We ran DFT (PBEsol) on CaZn₂P₂ (space group P-3m1) and found that its unit cell volume is 92.76 Å³ and its number of atoms in the cell is 5.